According to DFT-r2SCAN, Ca₅Au₂Ge (space group I4/mcm) has an ε″ (interband, 3 eV) of 5.5 and an ε″ (interband, 5 eV) of 5.2.
At the DFT-r2SCAN level, C4H7N3O2S (space group P2/c) shows an Eg (r2SCAN, no SOC) of 3.44 eV.
At the DFT-r2SCAN level, TaSi (space group C2/m) (spin polarisation off) shows a formation energy of -0.33 eV atom⁻¹.
At the r2SCAN with HSE06 band edges level, the point defect S_O in InO (space group I4/mmm) shows a (2+/0) defect level above the top of the valence band of 0.59 eV and a (2+/0) defect level below the bottom of the conduction band of 1.05 eV.
According to DFT-r2SCAN, TbWB₄ (space group Pbam) has an rms displacement of Tb along the a axis at 298 K of 0.051 Å, a b-axis RMS displacement of Tb at 298 K of 0.051 Å, a r.m.s. amplitude of thermal vibration of Tb along the c-axis at T = 298 K of 0.050 Å, an rms displacement of W along the a axis at 298 K of 0.042 Å, a b-axis RMS displacement of W at 298 K of 0.041 Å and a r.m.s. amplitude of thermal vibration of W along the c-axis at T = 298 K of 0.042 Å.
According to r2SCAN+rVV10, Sr₂La₄Bi₃O₂ (space group I4/mmm) has an ε″ (interband, 0.5 eV) of 21, an ε″ (interband, 0.75 eV) of 15, an ε″ (interband, 1 eV) of 5.7, an ε″ (interband, 1.25 eV) of 8.0, an ε″ (interband, 1.5 eV) of 6.9 and an ε″ (interband, 2 eV) of 4.3.
According to r2SCAN+rVV10, AuAsTe (space group P1̄) has a reflectance trough wavelength of 550 nm and a reflectivity at the dip wavelength of 46 %.
At the DFT-r2SCAN level, Cu₂Cr₃GeS₈ (space group R3̄m) (for T = 600 K) shows a cutoff frequency for 50% of the phonon heat transport in 100 nm grains of 66 cm^-1 and a cutoff frequency for 90% of the phonon heat transport in 100 nm grains of 152 cm^-1.